Calculated properties

Task: estimate the MACE-MPA-0 (machine-learned potential) result for rhombohedral BiLi2NbO6 (R3, No. 146).
Answer: unit cell volume (hexagonal axes) 350.1 Å³ and number of formula units Z 3